Calculated properties

Calculations on LiCdSb in P63mc with AFQMC on cohesion (against r2SCAN) yield an AFQMC correction to the cohesive energy of 0.06 eV/atom.